DFT results

At the EAM (force field) level, Cu6PtNi [I4mm, #107] ((1+1) SL) shows a Debye temperature (elastic) of 337.5 K.

At the r²SCAN+U + SOC level, electrons in Ba2Ni3O8 [C2/m] (remark: The undoped crystal's own electrons and holes change the coefficient by 10 μV/K or more up to 10¹⁸ per cm³ at 600 K and up to 10¹⁹ at 900 K, and the second set's often at heavier doping and lower temperature too. Those values hang on the gap, and on giving electrons and holes the same relaxation time. HSE06 gives these bands a gap of 2.23 eV) shows a thermopower S with 1e+18 carriers/cm³ at 300 K of -720 μV K⁻¹, a thermopower S with 1e+19 carriers/cm³ at 300 K of -522 μV K⁻¹, a thermopower S with 1e+20 carriers/cm³ at 300 K of -325 μV K⁻¹ and a thermopower S with 1e+21 carriers/cm³ at 300 K of -142 μV K⁻¹.